Q: What does HSE06 give for ScB12C2 in Imma?
A: The calculated VBM–CBM gap is 0.0 eV.

Q: What does PBEsol give for P substituting for Si in Ni2SiO4 in Fd-3m (1 in 8)?
A: The M_tot per cell is 31 Bohr magnetons and the largest atomic spin magnetic moment is 1.563 Bohr magnetons.

Q: What does r2SCAN+U+rVV10 give for MgCuTeSe3O10 in P-1?
A: The ΔEf is -1.2 eV atom⁻¹.

Q: What does r2SCAN give for AlIn7As8 in F-43m?
A: The mean static relative permittivity εs is 14.7, the mean energy ⟨ħω⟩ of the polar phonon modes is 30 meV and the mean phonon energy is 20 meV.

Task: estimate the PET-MAD-S 1.6 (machine-learned potential) result for FrRb2Ag3P2 in R-3m (remark: without LO-TO splitting).
Answer: highest Γ-point phonon frequency 303 cm⁻¹

Task: estimate the r2SCAN result for Ni2Ge in P21/m.
Answer: maximum ρλ over the transport axes 27.3 ×10⁻¹⁶ Ω m²

Task: estimate the r2SCAN result for Sr3BiO3Cl3 in Pnma.
Answer: mean Bader effective charge QB of Sr 1.63 e, mean Bader effective charge QB of Bi 1.70 e, mean Bader effective charge QB of O -1.36 e and mean Bader effective charge QB of Cl -0.84 e

Task: estimate the r2SCAN result for Rh4La2Ge3 in Cmce.
Answer: bare plasma frequency ωpl 2.52 eV, Fermi-surface rms average of vF 3.23 ×10⁵ m/s, resistivity–mean free path product (ρλ) 27.1 ×10⁻¹⁶ Ω m², minimum plasma energy ħω_p 2.03 eV, largest principal value of ωp 2.87 eV and resistivity × MFP along the best axis 22.5 ×10⁻¹⁶ Ω m²

Q: What does r2SCAN give for Sr4MgAg3 in Pmm2 (remark: metallic, and in good metals electrons carry most of the heat)?
A: The ratio of bulk to shear moduli (K/G) is 2.19, the P-wave velocity VP is 3.14 km s⁻¹, the transverse speed of sound is 1.67 km s⁻¹, the average acoustic velocity is 1.87 km s⁻¹, the Debye temperature is 172 K and the minimum phonon thermal conductivity is 0.35 W m⁻¹ K⁻¹.

Q: What does dielectric-dependent PBE0 give for a film of amorphous Er0.5Si0.5O1.27N0.32 on 1L MoS2 (remark: a learned potential made the glass; this method failed its lab check; 4f levels left out)?
A: The calculated band gap of the dielectric is 5.668 eV.

Task: estimate the r2SCAN+rVV10 result for NbZrTe4 in C2/m.
Answer: volume per atom 29 Å^3/atom

Task: estimate the MACE-MPA-0 (machine-learned potential) result for PtFeF6 in P-31c.
Answer: C44 29.89 GPa, νH 0.321, polycrystalline longitudinal sound velocity 3.560 km s⁻¹, aggregate shear-wave velocity VS 1.828 km s⁻¹ and elastic Debye temperature θD 257.4 K

Q: What does HSE06 give for K3EuB2O6 in Pnnm?
A: The calculated VBM–CBM gap is 2.8 eV.

Task: estimate the r2SCAN result for AgPdRhO4 in Imma (at 300 K).
Answer: median mean free path of heat-carrying phonons 13 nm, median group velocity vg of the heat carriers 2.2 km s⁻¹ and median heat-carrier lifetime 6.0 ps

Task: estimate the r2SCAN result for the (11-20) surface of BaYPt2P2 in P-3m1 (10.3 Å film).
Answer: surface energy 1.2 J m⁻²

Task: estimate the r2SCAN result for the (321) surface of Fe7Rh in Im-3m.
Answer: surface energy 2.6 J m⁻²

Q: What does WC give for Al2PdAg in Fm-3m (remark: doubtful)?
A: The mean carrier speed at the Fermi energy is 12.60 10⁵ m/s.

Q: What does RPBE give for the (100) facet of Ga2Mn in P4/mmm?
A: The RPBE ΔE_ads(*H) is -0.27 eV.

Task: estimate the HSE06 result for UYSr2O6 in P2_1/c.
Answer: calculated Eg^dir 3.96 eV

Q: What does r2SCAN give for a V_Fe^{×} center in Fe17Y2C3 in R-3m (lattice site 9d, (x, y, z) = (0.5, 0, 0.5), μ_Fe at the Fe-rich limit)?
A: The unrelaxed E_form is 2.37 eV and the total magnetic moment change ΔM is -2.4 Bohr magnetons.

Task: estimate the r2SCAN result for Pd3Mg2O8 in C2/m (for T = 600 K).
Answer: cubic force at classical thermal amplitudes (% of harmonic) 20, percentage contribution of four-phonon processes to the scattering of heat-carrying phonons 7 and off-diagonal contribution to lattice thermal conductivity in percent 3

Q: What does r2SCAN+rVV10 give for C20H13ClO2S in P-1?
A: The distance to the convex hull is 246 meV atom⁻¹, the E_coh per atom is 5.30 eV atom⁻¹ and the calculated density is 1.55 g/cm^3.

Task: estimate the PBEsol result for CdMg3O4 in P-43m.
Answer: bulk elastic modulus 115 GPa

Task: estimate the PBEsol result for CuAuSb2Se4 in I-4 (remark: without LO-TO splitting).
Answer: highest Γ-point phonon frequency 182 cm⁻¹

Q: What does r2SCAN with HSE06 band edges give for an In_N center in cubic indium(III) nitride (remark: further charges may be stable)?
A: The (0/+1) defect level above the top of the valence band is 0.46 eV and the (0/+1) defect level below the bottom of the conduction band is 0.01 eV.

Q: What does r2SCAN give for Pt4MgCa2Sb3 in P-4m2?
A: The Pt–Sb nearest-neighbor distance is 2.57 angstrom, the Mg–Pt nearest-neighbor distance is 2.66 angstrom and the Ca–Sb nearest-neighbor distance is 3.37 angstrom.

Q: What does rVV10 give for a Cr_Sb^{×} center in CrSb3S8 in R-3m (supercell of 24 atoms)?
A: The mean radial shift ⟨Δr⟩ of the defect's first neighbours (negative if inward) is -0.192 angstrom and the maximum atomic displacement in the host lattice is 0.230 angstrom.

Q: What does r2SCAN give for TiMoFe4 in F-43m?
A: The Fe–Fe nearest-neighbor distance is 2.40 angstrom, the Mo–Fe nearest-neighbor distance is 2.82 angstrom and the Ti–Fe nearest-neighbor distance is 2.82 angstrom.

Task: estimate the LDA result for CdMgS2 in I-42d (remark: doubtful: it includes the strain energy of another functional's geometry).
Answer: ΔEf -1.1 eV atom⁻¹

Task: estimate the r2SCAN result for La8Si5ON14 in P-1.
Answer: electron effective mass in a direction tilted 18 degrees from the a axis 3.2 m₀, effective mass of electrons at an angle of 20° to the crystallographic b axis 9.1 m₀ and electron effective mass at 8° from c* 28 m₀

Task: estimate the r2SCAN result for Zn2CdMgO4 in I-42m.
Answer: highest linear electro-optical (Pockels) coefficient 3.62 pm/V, maximum n³r 31.1 pm/V and max. EO figure of merit n³r/εr (εr parallel to the field) 3.64 pm/V

Q: What does HSE06 give for CuPd3Pt2 in P4/mmm (-0.8% axial strain in the [100] direction)?
A: The mean density of states in a window of roughly ±0.2 eV centred on EF is 0.908 states/eV per atom.